Computed values

| Crystal | Space group | Functional | Result |
|---|---|---|---|
| Y2Sn3Si | C222_1 | PBEsol | volume of the conventional unit cell 609.2 Å³; number of formula units Z 4; volume per atom 25.39 Å³ |
| NSCl3 | P2_1/m | rev-vdW-DF2 | unit-cell volume (10 atoms) 246.8 Å³; volume per atom 24.68 Å³ |
| Hf3O4F4 | Cmmm | PBE0 | unit cell volume (Z = 2) 299.2 Å³ |
| BiScSe3 | P2_1/m | r2SCAN+rVV10 | unit cell volume (10 atoms) 268.3 Å³; volume per atom 26.83 Å³ |